zinc indium aluminum oxide glass (In/(Zn+In+Al) = 0.34, Al/(Zn+In+Al) = 0.13) by r²SCAN+rVV10 (remark: a learned potential made the glass; this method failed its lab check; its conductivities tend to be low) => κ$_{AF}$ at 100 K 0.430 W m-1 K-1, κ$_{AF}$ at 150 K 0.557 W m-1 K-1, κ$_{AF}$ at 200 K 0.643 W m-1 K-1, κ$_{AF}$ at 250 K 0.702 W m-1 K-1, κ$_{AF}$ at 400 K 0.790 W m-1 K-1, κ$_{AF}$ at 500 K 0.816 W m-1 K-1
Sr$_2$AgGe$_2$ (C2/m, No. 12) by r2SCAN => imaginary part of the interband dielectric function at 0.5 eV 8.9, imaginary part of the interband dielectric function at 0.75 eV 6.9, imaginary part of the interband dielectric function at 1 eV 9.1, imaginary part of the interband dielectric function at 1.25 eV 13, imaginary part of the interband dielectric function at 1.5 eV 14, imaginary part of the interband dielectric function at 2 eV 11
Cd$_4$S$_3$Te (Cm, No. 8), (010) slab, 8.5 Å thick film by PBEsol => surface electron affinity χ 4.13 eV
chalcopyrite LiAlTe$_2$, bands: hse06, direction: fastest, kelvin: 300, field: 100, length: 50, height: 0.28 by ensemble Monte Carlo (on r²SCAN's valleys corrected by HSE06, with an input set by hand) (remark: with an input chosen by hand) => transient electron drift velocity averaged over the initial 50 nm at 100 kV/cm 0.89 10⁷ cm/s, longitudinal electron mobility (∥ E, Monte Carlo) 160 cm2/V·s
YbFe$_2$Ge$_2$ (I4/mmm, No. 139), (100) slab, 5.8 Å thick film by HSE06 => density of states N(E) averaged over approximately E$_F$ ± 0.2 eV 0.269 states/eV per atom, spin polarisation in the vicinity of the Fermi level -4.55 %
Y$_2$Ni$_4$CuGe$_3$ (P$\bar{4}$m2, No. 115) by r2SCAN => average volume of yttrium atoms by Bader partitioning 14.8 Å^3, average volume of nickel atoms by Bader partitioning 14.6 Å^3, average volume of copper atoms by Bader partitioning 13.9 Å^3, average volume of germanium atoms by Bader partitioning 17.8 Å^3
YPtB4 (I4/mmm) by r2SCAN => ε$_1$ at 633 nm 3.2, Im(ε) at 633 nm 16
LaScAl$_4$ (R$\bar{3}$m, No. 166) by r2SCAN => DOS(E$_F$) 0.66 per eV per atom